r2SCAN meta-GGA gives LiBaMg2AlSi3O10F2 (P1) an electron mass (at 10° from the normal to the ac plane) of 0.51 m_e, an electron mass (at 4° from a) of 0.52 m_e and an electron mass (normal to the ab plane) of 0.67 m_e.